Simulation summary

Calculations on the (0001) facet of BCLi (No. 194) with DD-RSH-CAM, as a correction to r2SCAN yield a surface EA (DD-RSH-CAM) of -0.17 eV and an IP (DD-RSH-CAM, most stable surface) of 1.48 eV.